We ran r²SCAN+rVV10 on C12H10BrCuN6 [P-1] and found that its magnitude of the Br quadrupole coupling constant is 78.7 MHz and its highest-frequency Br NQR line is 43.5 MHz.
When NiGeTaO$_6$ [P4$_2$nm, no. 102] is calculated with r²SCAN+U, the magnitude of the Ge quadrupole coupling constant is 16.8 MHz, the highest-frequency Ge NQR line is 2.58 MHz, the main component V$_{zz}$ of the EFG tensor at Ta is -21.3 ×10²¹ V/m², the η of the EFG at Ta is 0.06, the magnitude of the Ta quadrupole coupling constant is 1634 MHz and the highest-frequency Ta NQR line is 350 MHz.
When La$_3$ZrSb$_5$ [P6$_3$/mcm, no. 193] is calculated with r²SCAN+rVV10, the magnitude of the Zr quadrupole coupling constant is 28.1 MHz and the highest-frequency Zr NQR line is 8.43 MHz.
When C$_{18}$H$_{22}$CuN$_4$O$_8$S$_2$ [P-1, no. 2] is calculated with r²SCAN+rVV10, the magnitude of the S quadrupole coupling constant is 1.31 MHz and the highest-frequency S NQR line is 0.662 MHz.
We ran r2SCAN on Nb$_8$Ni$_2$PdSb$_4$ [I-42m, no. 121] and found that its magnitude of the Ni quadrupole coupling constant is 19.4 MHz, its highest-frequency Ni NQR line is 9.81 MHz, its main component V$_{zz}$ of the EFG tensor at Pd is -0.35 ×10²¹ V/m², its η of the EFG at Pd is 0.00, its magnitude of the Pd quadrupole coupling constant is 5.65 MHz and its highest-frequency Pd NQR line is 1.70 MHz.
We ran r2SCAN on Hf4NiZn [P4/mcc] and found that its magnitude of the Ni quadrupole coupling constant is 3.53 MHz, its highest-frequency Ni NQR line is 1.76 MHz, its main component V$_{zz}$ of the EFG tensor at Zn is 4.92 ×10²¹ V/m², its η of the EFG at Zn is 0.00, its magnitude of the Zn quadrupole coupling constant is 14.5 MHz and its highest-frequency Zn NQR line is 4.35 MHz.
When SrMgPt$_2$Zn [I-4m2, no. 119] is calculated with r2SCAN, the magnitude of the Mg quadrupole coupling constant is 1.55 MHz, the highest-frequency Mg NQR line is 0.466 MHz, the main component V$_{zz}$ of the EFG tensor at Zn is 1.14 ×10²¹ V/m², the η of the EFG at Zn is 0.00, the magnitude of the Zn quadrupole coupling constant is 3.36 MHz and the highest-frequency Zn NQR line is 1.01 MHz.
When V$_6$GaAl [Pm-3, no. 200] is calculated with r2SCAN, the magnitude of the Ga quadrupole coupling constant is 3.15 MHz, the highest-frequency Ga NQR line is 1.58 MHz, the main component V$_{zz}$ of the EFG tensor at Al is 0.46 ×10²¹ V/m², the η of the EFG at Al is 0.00, the magnitude of the Al quadrupole coupling constant is 1.62 MHz and the highest-frequency Al NQR line is 0.487 MHz.
When HfLaN3Ta [P21/m] is calculated with r2SCAN, the magnitude of the Hf quadrupole coupling constant is 786 MHz, the highest-frequency Hf NQR line is 161 MHz, the main component V$_{zz}$ of the EFG tensor at Ta is -4.74 ×10²¹ V/m², the η of the EFG at Ta is 0.92, the magnitude of the Ta quadrupole coupling constant is 363 MHz and the highest-frequency Ta NQR line is 70.7 MHz.
We ran r2SCAN on LaSbO4 [P21/c] and found that its magnitude of the Sb quadrupole coupling constant is 95.6 MHz and its highest-frequency Sb NQR line is 28.6 MHz.
We ran r2SCAN on CaEuPb$_2$ [P4/mmm, no. 123] and found that its magnitude of the Eu quadrupole coupling constant is 144 MHz, its highest-frequency Eu NQR line is 43.1 MHz, its main component V$_{zz}$ of the EFG tensor at Pb is -52.8 ×10²¹ V/m² and its η of the EFG at Pb is 0.17.
We ran r²SCAN+rVV10 on CsLaTiS$_4$ [P2$_1$2$_1$2$_1$, no. 19] and found that its magnitude of the La quadrupole coupling constant is 31.4 MHz, its highest-frequency La NQR line is 6.45 MHz, its main component V$_{zz}$ of the EFG tensor at Ti is -3.26 ×10²¹ V/m², its η of the EFG at Ti is 0.84, its magnitude of the Ti quadrupole coupling constant is 19.5 MHz and its highest-frequency Ti NQR line is 3.85 MHz.
When K$_2$PdS$_2$ [Immm, no. 71] is calculated with r2SCAN, the magnitude of the S quadrupole coupling constant is 16.0 MHz and the highest-frequency S NQR line is 8.15 MHz.
We ran r2SCAN on NiPdAg [P4/nmm, no. 129] and found that its magnitude of the Pd quadrupole coupling constant is 16.4 MHz, its highest-frequency Pd NQR line is 4.91 MHz, its main component V$_{zz}$ of the EFG tensor at Ag is -0.29 ×10²¹ V/m² and its η of the EFG at Ag is 0.00.
We ran r²SCAN+rVV10 on Ag$_3$ReBr$_2$Cl$_6$ [C2/m, no. 12] and found that its magnitude of the Br quadrupole coupling constant is 183 MHz and its highest-frequency Br NQR line is 98.1 MHz.
When SrPt2In [Pmma] is calculated with r2SCAN, the magnitude of the In quadrupole coupling constant is 286 MHz and the highest-frequency In NQR line is 47.7 MHz.
When MgZnS$_2$ [Pna2$_1$, no. 33] is calculated with r2SCAN, the magnitude of the Zn quadrupole coupling constant is 0.442 MHz and the highest-frequency Zn NQR line is 0.130 MHz.
When La$_2$Pd$_2$Pb [P4/mbm, no. 127] is calculated with r2SCAN, the magnitude of the Pd quadrupole coupling constant is 206 MHz, the highest-frequency Pd NQR line is 61.5 MHz, the main component V$_{zz}$ of the EFG tensor at Pb is 15.7 ×10²¹ V/m² and the η of the EFG at Pb is 0.00.
We ran r2SCAN on La2Ru2Ge2B [C2/m] and found that its magnitude of the Ru quadrupole coupling constant is 27.1 MHz, its highest-frequency Ru NQR line is 7.76 MHz, its main component V$_{zz}$ of the EFG tensor at Ge is 10.1 ×10²¹ V/m², its η of the EFG at Ge is 0.84, its magnitude of the Ge quadrupole coupling constant is 47.8 MHz and its highest-frequency Ge NQR line is 7.49 MHz.
When Ta$_2$BS [P6$_3$/mmc, no. 194] is calculated with r2SCAN, the magnitude of the B quadrupole coupling constant is 0.275 MHz, the highest-frequency B NQR line is 0.137 MHz, the main component V$_{zz}$ of the EFG tensor at S is 2.40 ×10²¹ V/m², the η of the EFG at S is 0.00, the magnitude of the S quadrupole coupling constant is 4.02 MHz and the highest-frequency S NQR line is 2.01 MHz.
We ran r2SCAN on lanthanum oxyselenide (La$_2$O$_2$Se) [P6$_3$/mmc, no. 194] and found that its magnitude of the O quadrupole coupling constant is 0.765 MHz, its highest-frequency O NQR line is 0.230 MHz, its main component V$_{zz}$ of the EFG tensor at Se is 5.00 ×10²¹ V/m² and its η of the EFG at Se is 0.00.
We ran r²SCAN+rVV10 on C17H14CuN3S [P-1] and found that its magnitude of the S quadrupole coupling constant is 35.6 MHz and its highest-frequency S NQR line is 17.9 MHz.
When BaGa2AlGe [Imm2] is calculated with r2SCAN, the magnitude of the Al quadrupole coupling constant is 4.29 MHz, the highest-frequency Al NQR line is 1.25 MHz, the main component V$_{zz}$ of the EFG tensor at Ge is -4.42 ×10²¹ V/m², the η of the EFG at Ge is 0.10, the magnitude of the Ge quadrupole coupling constant is 21.0 MHz and the highest-frequency Ge NQR line is 3.49 MHz.
We ran r2SCAN on Zn2HfF8 [C2/m] and found that its magnitude of the Hf quadrupole coupling constant is 1628 MHz and its highest-frequency Hf NQR line is 349 MHz.